DFT results

r2SCAN+D3(BJ) gives Ca<sub>3</sub>Na<sub>3</sub>P<sub>2</sub>Sb (space group P-62m) (using the Na<sub>3</sub>Sr<sub>3</sub>P<sub>2</sub>Sb cell parameters) a computed electronic band gap of 1.1 eV.

HSE06+D3(BJ) gives ScAl2B5N8 (space group P3m1) a computed electronic band gap of 0.0 eV.

HSE06 gives Cs<sub>3</sub>PaSe<sub>6</sub>Y<sub>2</sub> (space group C2/m) a computed electronic band gap of 0.0 eV.

r2SCAN+rVV10 gives Bi<sub>2</sub>S<sub>2</sub>Te (space group R3m) a computed electronic band gap of 0.9 eV.

HSE06 gives N<sub>8</sub>Na<sub>4</sub>Np<sub>3</sub>Tc (space group R-3m) a computed electronic band gap of 0.6 eV.

HSE06 gives the (001) face of B<sub>3</sub>FeMn (space group Cmcm) (5.9 Å thin film) a computed electronic band gap of 0.0 eV.

rVV10 predicts that V3Cr3Sn2 (space group R-3) (2 + 2 superlattice) has a computed electronic band gap of 0.0 eV.

HSEsol gives the (100) face of BiCaRh (space group Pnma) (7.3 Å thin film) a computed electronic band gap of 0.0 eV.

r2SCAN+rVV10 predicts that Cl<sub>6</sub>IrKMg (space group P-31c) has a computed electronic band gap of 2.7 eV.

HSE06 gives Cl<sub>6</sub>CsPuV (space group P312) a computed electronic band gap of 2.8 eV.

HSE06 gives CuSnH2F8 (space group P-1) a computed electronic band gap of 5.1 eV.

PBE0 predicts that BaYAlO4 (space group Imma) (on the lattice of BaScAlO4) has a computed electronic band gap of 4.5 eV.

PBEsol+D3(BJ) gives Al<sub>2</sub>AsGaP<sub>2</sub> (space group P3m1) (uniaxially strained by +1% along [11-20]) a computed electronic band gap of 1.2 eV.

PBEsol+DMFT predicts that Ca<sub>2</sub>CoO<sub>6</sub>P (space group Fm-3m) has a computed electronic band gap of 3.7 eV.

r2SCAN gives HfNiZr<sub>2</sub> (space group P4/mmm) (using the HfZr<sub>2</sub>Pd cell parameters) a computed electronic band gap of 0.0 eV.

LDA (VWN) gives MgAgBi (space group P63mc) a computed electronic band gap of 0.0 eV.